Calculations on Y3Ir3Si2 (Pnma) with r2SCAN meta-GGA yield a formation energy of -1.11 eV atom⁻¹.